First-principles data

Crystal, Symmetry, Method, Remark, Result, measured
Tl2InAlF6, R-3, HSE06, -, theoretical minimum direct band gap 4.04 eV; theoretical E_g (with SOC) 3.44 eV; theoretical min. direct gap (incl. SOC) 3.87 eV, -
Ba2TiO3(TeO3), R3, HSE06, -, theoretical minimum direct band gap 3.94 eV; theoretical E_g (with SOC) 3.52 eV; theoretical min. direct gap (incl. SOC) 3.77 eV, -
rhombohedral Sc7NCl12, R-3, HSE06, -, theoretical minimum direct band gap 0.47 eV, -
cubic Dy3Ga5O12, Ia-3d, HSE06, 4f levels left out, theoretical minimum direct band gap 5.29 eV, -
orthorhombic Cs2VI5, Fmm2, HSE06, -, theoretical minimum direct band gap 1.95 eV; theoretical E_g (with SOC) 1.87 eV, -
orthorhombic Rb2AgBaCl5, Cmc21, HSE06, -, theoretical minimum direct band gap 4.57 eV; theoretical E_g (with SOC) 4.49 eV, -
cubic Pr3Sb5O12, I-43m, HSE06, 4f levels left out, theoretical minimum direct band gap 4.28 eV; theoretical E_g (with SOC) 4.26 eV; theoretical min. direct gap (incl. SOC) 4.26 eV, -
trigonal CaZrWO6, P-31c, HSE06, -, theoretical minimum direct band gap 5.04 eV; theoretical E_g (with SOC) 4.94 eV; theoretical min. direct gap (incl. SOC) 4.95 eV, -
Cs2PuI2Cl2, I4/mmm, HSE06, -, theoretical minimum direct band gap 1.18 eV, -
monoclinic Sr4Ta2O9, P21/c, HSE06, -, theoretical minimum direct band gap 5.30 eV; theoretical E_g (with SOC) 5.26 eV; theoretical min. direct gap (incl. SOC) 5.26 eV, Sr4Ta2O9 (cubic): band gap 4.81 eV (powder)
orthorhombic InGeBr3, Cmcm, r2SCAN+rVV10, -, theoretical minimum direct band gap 2.04 eV, -
tetragonal Ag2HgSnTe4, I-4, HSE06, -, theoretical minimum direct band gap 0.48 eV, -
RbYCl4, C2/c, HSE06, -, theoretical minimum direct band gap 5.93 eV; theoretical E_g (with SOC) 5.92 eV, -
tetragonal Na6HfO5, I4mm, HSE06, -, theoretical minimum direct band gap 4.05 eV; theoretical E_g (with SOC) 4.05 eV; theoretical min. direct gap (incl. SOC) 4.05 eV, -
orthorhombic TlCaHfF7, Cmcm, HSE06, -, theoretical minimum direct band gap 6.77 eV, -
Sr4TeS3, R-3m, GW (G₀W₀@r2SCAN), -, theoretical minimum direct band gap 3.82 eV; Z_VBM 0.79; QP weight at the CBM 0.82; theoretical E_g (with SOC) 2.94 eV; theoretical min. direct gap (incl. SOC) 3.77 eV, -